First-principles data

cadmium mercury selenide (CdHg2Se3) in P3m1, No. 156 / r2SCAN / unit cell volume: 176.7 Å³ / number of formula units Z: 1
sodium calcium lutetium fluoride (Na2CaLuF8) in I-4m2, No. 119 / r2SCAN / unit cell volume: 308.9 Å³ / number of formula units Z: 2 / volume per atom: 12.87 Å³
calcite lutetium borate in R-3c, No. 167 / HSE06 / volume of the unit cell (hexagonal axes, 30 atoms): 341.1 Å³
HfSi3C2Ge2 in Pm, No. 6 / r2SCAN / unit cell volume (8 atoms): 131.4 Å³
NiAs-type PtSb in P63/mmc / AM05 / cell volume V (Z = 2): 81.85 Å³ / volume per atom: 20.46 Å³
monoclinic samarium phosphate / RPBE / cell volume V (24 atoms): 304.6 Å³
Ba3HfTa4O15 in Pc / r2SCAN / cell volume V (46 atoms): 646.3 Å³
intermetallic Ba3LaAg4 in P4/mmm, No. 123 / r2SCAN / volume of the conventional unit cell: 258.6 Å³ / number of formula units Z: 1